| crystal | functional | remark | result |
|---|---|---|---|
| Pt (111) on top of Pb (100), coincidence cell 2 | r2SCAN+rVV10 | - | interfacial work of separation 2.88 J m⁻²; shortest interatomic distance across the interface 2.71 Å; contact potential difference Φ(Pt) − Φ(Pb) 1.96 eV |
| Te₂O₅ (001) on top of ZrS₃ (001) | r2SCAN+rVV10 | - | interfacial work of separation 0.235 J m⁻²; shortest interatomic distance across the interface 2.94 Å; interfacial dipole 0.594 eV |
| Pt (110) on top of MgTa₂O₆ (101) | r2SCAN+rVV10 | this method failed a lab check: work of separation | interfacial work of separation 1.09 J m⁻² |
| YF₃ (010) on top of hexagonal BN (0001) | r2SCAN+rVV10 | - | interfacial work of separation 0.27 J m⁻²; shortest interatomic distance across the interface 2.82 Å; interfacial dipole 0.15 eV |
| Pd (111) on top of YAg (110) | r2SCAN+rVV10 | - | interfacial work of separation 4.02 J m⁻²; shortest interatomic distance across the interface 2.48 Å; contact potential difference Φ(Pd) − Φ(YAg) 1.89 eV |
| InBi (001) on top of Ca₃PN (100) | r2SCAN+rVV10 | this method failed a lab check: work of separation | interfacial work of separation 0.762 J m⁻² |
| Fm-3m BaSe(100) on Pmc21 AlGaN2(100) [wurtzite (11-20)], fit 2 | r2SCAN+rVV10 | - | interfacial work of separation 0.642 J m⁻²; shortest interatomic distance across the interface 2.60 Å; interfacial dipole -1.43 eV |
| NiTe₂ (0001) on top of hexagonal NbN (10-11) | r2SCAN+rVV10 | - | interfacial work of separation 2.20 J m⁻²; shortest interatomic distance across the interface 2.74 Å; contact potential difference Φ(NiTe₂) − Φ(NbN) 1.05 eV |
| Ba₃W₂O₉ (11-23) on top of NaMgF₃ (001) | r2SCAN+rVV10 | - | interfacial work of separation 0.77 J m⁻²; shortest interatomic distance across the interface 2.08 Å; interfacial dipole -0.48 eV |
| Ir (100) on top of Sr₃Ti₂O₇ (001) | r2SCAN+rVV10 | this method failed a lab check: work of separation | interfacial work of separation 1.43 J m⁻² |
| Ti₅Al₂C₃ (0001) on top of WSi₂ (110) | r2SCAN+rVV10 | - | interfacial work of separation 5.03 J m⁻²; shortest interatomic distance across the interface 2.53 Å; contact potential difference Φ(Ti₅Al₂C₃) − Φ(WSi₂) 0.53 eV |
| Fm-3m NaI(110) on R-3m KNdTe2(10-14) | r2SCAN+rVV10 | - | interfacial work of separation 0.368 J m⁻²; shortest interatomic distance across the interface 3.12 Å; interfacial dipole -0.0923 eV |
| P-4m2 InGaP2(001) [zincblende (100)] on P21/c La2Si2O7(001), fit 2 | r2SCAN+rVV10 | - | interfacial work of separation 0.794 J m⁻²; shortest interatomic distance across the interface 1.92 Å; interfacial dipole 1.23 eV |
| CrSb (10-10) on top of FeCo (110) | r2SCAN+rVV10 | - | interfacial work of separation 2.73 J m⁻²; shortest interatomic distance across the interface 2.51 Å; contact potential difference Φ(CrSb) − Φ(FeCo) 0.06 eV |
| BeTe (110) on top of BaSnO₃ (110) | r2SCAN+rVV10 | - | interfacial work of separation 1.90 J m⁻²; shortest interatomic distance across the interface 1.46 Å; interfacial dipole 0.154 eV |
| I4/mmm NbGa3(001) on P-3m1 BaMg2As2(0001) | r2SCAN+rVV10 | this method failed a lab check: work of separation | interfacial work of separation 1.23 J m⁻² |
| CuCrO₂ (01-12) on top of CuGaSe₂ (101) | r2SCAN+rVV10 | - | interfacial work of separation 0.947 J m⁻²; shortest interatomic distance across the interface 1.97 Å; interfacial dipole -0.813 eV |
| Fd-3m Pd13Te3(100) on P4/mmm Ba2Nb5O9(001) | r2SCAN+rVV10 | - | interfacial work of separation 1.56 J m⁻²; shortest interatomic distance across the interface 2.20 Å; contact potential difference Φ(Pd₁₃Te₃) − Φ(Ba₂Nb₅O₉) 2.69 eV |
| Ni₃Ge (100) on top of TiC (100) | r2SCAN+rVV10 | - | interfacial work of separation 4.02 J m⁻²; shortest interatomic distance across the interface 2.02 Å; contact potential difference Φ(Ni₃Ge) − Φ(TiC) 0.522 eV |
| Ti₉Se₂ (010) on top of Ni₃Si (100) | r2SCAN+rVV10 | - | interfacial work of separation 4.00 J m⁻²; shortest interatomic distance across the interface 2.34 Å; contact potential difference Φ(Ti₉Se₂) − Φ(Ni₃Si) -1.01 eV |
| Au (100) on top of Cu₂CdGeSe₄ (001) | r2SCAN+rVV10 | this method failed a lab check: work of separation | interfacial work of separation 1.04 J m⁻² |
| HfTe₃ (001) on top of SrGd₂O₄ (001) | r2SCAN+rVV10 | this method failed a lab check: work of separation | interfacial work of separation 0.51 J m⁻² |
| Cr(110) on Nb2C(0001) (anti-CdI2 structure) | r2SCAN+rVV10 | - | interfacial work of separation 5.05 J m⁻²; metal–substrate work of adhesion Wa (not exceeding 2σ_metal) 5.05 J m⁻²; interfacial spacing d 2.39 Å |
| trigonal La₂O₃ (0001) on top of rhombohedral CuAlO₂ (01-12) | r2SCAN+rVV10 | - | interfacial work of separation 1.25 J m⁻²; shortest interatomic distance across the interface 1.80 Å; interfacial dipole -0.922 eV |